DFT (r2SCAN) predicts that tetragonal rubidium gold neptunium oxide Rb$_{2}$AuNpO$_{6}$ [I4/mmm] has an energy separation ΔE to the next valence band of 0.26 eV. DFT (r2SCAN) predicts that tetragonal titanium iron antimonide Ti$_{4}$FeSb$_{2}$ [I4/mcm] has a theoretical fundamental gap including spin–orbit effects of 0.00 eV. When Pd2Ge (Fe2P type, P-62m) is measured, the density is 10.69 g/cm³ (X-ray density). DFT (r2SCAN) gives orthorhombic palladium germanide Pd$_{2}$Ge [Pnma] a calculated density of 10.46 g/cc, a decomposition energy ΔE$_{d}$ (compound minus competing phases) of -59 meV/atom, an energy of cohesion of 4.54 eV per atom and a DOS at E$_{F}$ of 0.21 per eV per atom. DFT (r2SCAN) gives tetragonal terbium nickel carbide Tb$_{2}$Ni$_{5}$C$_{3}$ [P4/mbm] a density of states at the Fermi level of 0.28 per eV per atom. hybrid DFT (HSE06) predicts that PdAg3 [I4/mmm] has a theoretical bandgap of 0.0 eV. r2SCAN with HSE06 band edges gives a substitutional terbium impurity at the calcium site ($\mathrm{Tb_{Ca}}$) in β-Ca$_{3}$Al$_{2}$N$_{4}$ (site 4e at 0 0.1 0.25, in the growth that favours it most) (remark: further charges may be stable) a formation energy for E$_{F}$ in the middle of the band gap of 0.47 eV. r2SCAN+rVV10 predicts that trigonal lanthanum tin chloride La$_{2}$SnCl$_{2}$ [P-3m1] has a mean Bader charge on lanthanum atoms of 1.71 e, a mean Bader charge on tin atoms of -1.79 e and a mean Bader charge on chlorine atoms of -0.81 e. PBEsol+DMFT gives tetragonal Ca$_{2}$VInAl$_{2}$S$_{8}$ [P-42m] a largest paramagnetic-state d-shell local moment at long times of 2.042 μB and a max. d-shell μ$_{inst}$ of 2.311 μB.